SrPd2Au10 (Fmmm); r²SCAN; E above hull 26 meV atom⁻¹; crystal binding energy relative to isolated atoms 3.65 eV atom⁻¹; density of states at the Fermi energy 0.29 per eV per atom; bare Sommerfeld coefficient 9.0 mJ/(mol K²); ρ 15.33 g/cm3; formation energy with SOC -0.250 eV atom⁻¹
Au3 Ge4 La2 Mn1 (P-4m2); r²SCAN; E above hull 10 meV atom⁻¹; crystal binding energy relative to isolated atoms 4.33 eV atom⁻¹; density of states at the Fermi energy 0.26 per eV per atom; bare Sommerfeld coefficient 6.2 mJ/(mol K²); ρ 9.67 g/cm3; formation energy with SOC -0.665 eV atom⁻¹
Co4 Mn1 Mo3 (I4/mmm); PBEsol+DMFT; Sommerfeld coefficient 20.264 mJ/(mol K²)
Al4 La3 Si4 (Immm); r²SCAN; E above hull 68 meV atom⁻¹; crystal binding energy relative to isolated atoms 4.62 eV atom⁻¹; density of states at the Fermi energy 0.52 per eV per atom; bare Sommerfeld coefficient 13.5 mJ/(mol K²); ρ 4.50 g/cm3
Ag2 Al3 Ga1 (P63/mmc); r²SCAN; E above hull 47 meV atom⁻¹; crystal binding energy relative to isolated atoms 3.21 eV atom⁻¹; density of states at the Fermi energy 0.26 per eV per atom; bare Sommerfeld coefficient 3.72 mJ/(mol K²); ρ 6.15 g/cm3
C1 Mn2 (I4/mcm); PBEsol+DMFT; Sommerfeld coefficient 25.584 mJ/(mol K²)
Au1 S2 Sc1 (R-3m); r²SCAN; vibrational entropy S_vib at T = 50 K 24.4 J/(mol K); vibrational entropy S_vib at T = 100 K 53.2 J/(mol K); vibrational entropy S_vib at T = 200 K 100.8 J/(mol K); vibrational entropy S_vib at T = 298 K 134.8 J/(mol K); vibrational entropy S_vib at T = 600 K 200.8 J/(mol K); vibrational entropy S_vib at T = 1000 K 251.2 J/(mol K)
As1 B7 O12 (P21/c); r2SCAN, harmonic, at constant volume; isochoric heat capacity at 298 K from r2SCAN harmonic lattice dynamics 260 J/(mol K)
amorphous Si43C36H21 (ρ = 2.448 g/cm³); r2SCAN+rVV10 (remark: a learned potential made the glass); lattice vibrational entropy at room temperature 1.170 k_B per atom; zero-point energy 126 meV atom⁻¹
Au1 Pd5 Se8 (F-43m); r²SCAN; E above hull 44 meV atom⁻¹; crystal binding energy relative to isolated atoms 3.43 eV atom⁻¹; density of states at the Fermi energy 0.50 per eV per atom; bare Sommerfeld coefficient 16.4 mJ/(mol K²); ρ 7.53 g/cm3; formation energy with SOC -0.279 eV atom⁻¹
Mn2 Na1 Se3 (P-3m1); r²SCAN; E above hull 0.0 meV atom⁻¹; crystal binding energy relative to isolated atoms 3.51 eV atom⁻¹; density of states at the Fermi energy 0.27 per eV per atom; bare Sommerfeld coefficient 3.84 mJ/(mol K²); ρ 4.90 g/cm3
Ba3SrSb3 (P213); r2SCAN+rVV10; E above hull 44 meV atom⁻¹; crystal binding energy relative to isolated atoms 3.69 eV atom⁻¹; density of states at the Fermi energy 1.02 per eV per atom; bare Sommerfeld coefficient 16.87 mJ/(mol K²); ρ 5.22 g/cm3; formation energy with SOC -1.269 eV atom⁻¹
Co3 Cu1 La4 (Pmm2); r²SCAN; E above hull 82 meV atom⁻¹; crystal binding energy relative to isolated atoms 4.24 eV atom⁻¹; density of states at the Fermi energy 0.86 per eV per atom; bare Sommerfeld coefficient 16.24 mJ/(mol K²); ρ 7.20 g/cm3
Ti2Re (P-3m1); PBEsol+DMFT; Sommerfeld coefficient 8.154 mJ/(mol K²)
Ca2 Cu1 Ge3 Ni4 (P-4m2); r²SCAN; E above hull 24 meV atom⁻¹; crystal binding energy relative to isolated atoms 4.27 eV atom⁻¹; density of states at the Fermi energy 0.59 per eV per atom; bare Sommerfeld coefficient 14.0 mJ/(mol K²); ρ 6.26 g/cm3
Cu2 Pd1 Zr3 (P4/mmm); r²SCAN; E above hull 67 meV atom⁻¹; crystal binding energy relative to isolated atoms 5.10 eV atom⁻¹; density of states at the Fermi energy 0.74 per eV per atom; bare Sommerfeld coefficient 10.50 mJ/(mol K²); ρ 7.91 g/cm3